DFT results

With hybrid DFT (HSE06), we obtain for ScInS3 [R3c] (temperature: 300) a κL along c at 300 K (HSE06, phonon BTE) of 3.47 W m-1 K-1.